Computed values

EuLiRb2I6 in Fm-3m by r²SCAN+rVV10 => nearest neighbours (Li–I) 2.88 Å, nearest neighbours (Eu–I) 3.06 Å, nearest neighbours (Rb–I) 4.21 Å
Pd3MnHf8 in P4/mmm by r2SCAN => nearest neighbours (Hf–Pd) 2.87 Å, nearest neighbours (Hf–Mn) 2.95 Å
MnNiCuSe4 in Imma by r2SCAN => nearest neighbours (Cu–Se) 2.37 Å, nearest neighbours (Ni–Se) 2.46 Å, nearest neighbours (Mn–Se) 2.51 Å
Ba5Bi2O11 in C2 by r2SCAN => nearest neighbours (O–O) 1.50 Å, nearest neighbours (Bi–O) 2.04 Å, nearest neighbours (Ba–O) 2.51 Å
Na2Zn3ScF12 in R-3m by r2SCAN => nearest neighbours (Zn–F) 1.93 Å, nearest neighbours (Sc–F) 2.03 Å, nearest neighbours (Na–F) 2.40 Å
Al5Mn6Cr in Cmmm by r2SCAN => nearest neighbours (Mn–Al) 2.64 Å, nearest neighbours (Cr–Mn) 2.65 Å
Pu3UK4O12 in Immm by r2SCAN => nearest neighbours (Pu–O) 1.97 Å, nearest neighbours (U–O) 2.03 Å, nearest neighbours (K–O) 3.04 Å
AgIrSc4 in F-43m by r2SCAN => nearest neighbours (Sc–Ir) 2.63 Å, nearest neighbours (Ag–Ag) 2.95 Å, nearest neighbours (Sc–Ag) 2.98 Å
Al4Ga3ZnCa2 in P-4m2 by r2SCAN => nearest neighbours (Ga–Al) 2.49 Å, nearest neighbours (Zn–Al) 2.57 Å, nearest neighbours (Ca–Al) 3.24 Å
Pt6MnSc in P4/mmm by r2SCAN => nearest neighbours (Mn–Pt) 2.77 Å, nearest neighbours (Pt–Pt) 2.77 Å, nearest neighbours (Sc–Pt) 2.79 Å
MgScY2 in P4/mmm by r2SCAN => nearest neighbours (Y–Mg) 3.33 Å, nearest neighbours (Y–Sc) 3.39 Å
Ni2ScSi3 in I4/mmm by r2SCAN => nearest neighbours (Ni–Si) 2.22 Å, nearest neighbours (Sc–Si) 2.86 Å
Ni3Te2 in C2/m by r²SCAN+rVV10 => nearest neighbours (Ni–Ni) 2.42 Å, nearest neighbours (Ni–Te) 2.49 Å
ZnMgSrF6 in P-31c by r2SCAN => nearest neighbours (Mg–F) 1.98 Å, nearest neighbours (Zn–F) 2.03 Å, nearest neighbours (Sr–F) 2.44 Å
Pd4BaSi4 in I4/m by r2SCAN => nearest neighbours (Pd–Si) 2.42 Å, nearest neighbours (Ba–Pd) 3.26 Å
CuZnBr3 in C2/m by r²SCAN+rVV10 => nearest neighbours (Cu–Br) 2.34 Å, nearest neighbours (Zn–Br) 2.38 Å
Fe4TiHf in P-3m1 by r2SCAN => nearest neighbours (Fe–Fe) 2.43 Å, nearest neighbours (Ti–Fe) 2.78 Å, nearest neighbours (Hf–Fe) 2.88 Å
KCeB12 in Fm-3m by r2SCAN => nearest neighbours (B–B) 1.68 Å, nearest neighbours (Ce–B) 3.06 Å, nearest neighbours (K–B) 3.06 Å
AlInPt2Mg4 in P-6m2 by r2SCAN => nearest neighbours (Pt–Al) 2.60 Å, nearest neighbours (Pt–In) 2.60 Å, nearest neighbours (Mg–Pt) 2.77 Å
MnSbPoO6 in Cc by r²SCAN+U => nearest neighbours (Mn–O) 1.92 Å, nearest neighbours (Sb–O) 1.97 Å, nearest neighbours (Po–O) 2.13 Å
LaRu2P in Cmcm by r2SCAN => nearest neighbours (Ru–P) 2.36 Å, nearest neighbours (La–Ru) 3.09 Å
NiZr2Si3 in Fmmm by r2SCAN => nearest neighbours (Ni–Si) 2.14 Å, nearest neighbours (Zr–Si) 2.86 Å
AlFe9La2 in Cmmm by r2SCAN => nearest neighbours (Fe–Fe) 2.48 Å, nearest neighbours (Fe–Al) 2.57 Å, nearest neighbours (La–Fe) 3.02 Å
FeAgCl3 in C2/m by r²SCAN+U+rVV10 => nearest neighbours (Fe–Cl) 2.38 Å, nearest neighbours (Ag–Cl) 2.55 Å
Ga2NiZr6 in P-62m by r2SCAN => nearest neighbours (Zr–Ni) 2.60 Å, nearest neighbours (Zr–Ga) 2.92 Å
Ag2Na3Br5 in I4/mmm by r²SCAN+rVV10 => nearest neighbours (Ag–Br) 2.88 Å, nearest neighbours (Na–Br) 2.90 Å
Ru3Nb2Zr in Cmmm by r2SCAN => nearest neighbours (Nb–Ru) 2.71 Å, nearest neighbours (Zr–Ru) 2.76 Å
Zn2Ni21B20 in I4/mmm by r2SCAN => nearest neighbours (B–B) 1.76 Å, nearest neighbours (Ni–B) 1.96 Å, nearest neighbours (Ni–Zn) 2.43 Å
CoO5S in C2/c by r²SCAN+U => nearest neighbours (S–O) 1.46 Å, nearest neighbours (Co–O) 1.75 Å
Ni3VSeS3 in R3m by r2SCAN => nearest neighbours (V–S) 2.20 Å, nearest neighbours (Ni–S) 2.23 Å, nearest neighbours (V–Se) 2.33 Å
HfNi9Al2 in P4/mmm by r2SCAN => nearest neighbours (Ni–Al) 2.48 Å, nearest neighbours (Ni–Ni) 2.48 Å, nearest neighbours (Hf–Ni) 2.55 Å
Cu5Pt6Mn in P2/m by r2SCAN => nearest neighbours (Pt–Cu) 2.63 Å, nearest neighbours (Mn–Pt) 2.66 Å